Calculations on LiPuF4 [I4_1/a] with r²SCAN+U yield a number of 6d electrons per plutonium atom in filled states of 0.9, a mean energy of the filled plutonium 6d states measured from the valence band edge of -6.18 eV, a number of 5f electrons per plutonium atom in filled states of 5.2, a mean energy of the filled plutonium 5f states measured from the valence band edge of -0.59 eV, a number of 2p electrons per fluorine atom in filled states of 5.6 and a mean energy of the filled fluorine 2p states measured from the valence band edge of -5.43 eV. With r2SCAN, we obtain for Rb3AmF8 [I4/mmm] an energy above the hull (EAH) of 0.0 meV/atom, a cohesion energy of 4.08 eV per atom, a mass density of 4.73 g/cm^3 and an energy of formation including the spin-orbit interaction of -3.170 eV per atom.